According to r2SCAN meta-GGA, Pd7Zn (Fm-3m) has a N(E_F) of 1.36 per eV per atom. According to r2SCAN meta-GGA, Ni2RhGa (P4/mmm) has a N(E_F) of 0.69 per eV per atom. At the r2SCAN meta-GGA level, Mn2P3 (C2/m) shows a N(E_F) of 0.24 per eV per atom. At the r2SCAN meta-GGA level, Nb4CrSi3 (I4/mcm) shows a N(E_F) of 0.40 per eV per atom. According to r2SCAN meta-GGA, La2MgNi4Sb3 (P-4m2) has a N(E_F) of 0.56 per eV per atom. At the r2SCAN meta-GGA level, scandium monoxide (ScO) (Pmmn) shows a N(E_F) of 0.21 per eV per atom. At the r2SCAN meta-GGA level, FeCoRuAl (F-43m) shows a N(E_F) of 0.58 per eV per atom. According to r2SCAN meta-GGA, ScNiIrZn (Pmmm) has a N(E_F) of 0.19 per eV per atom.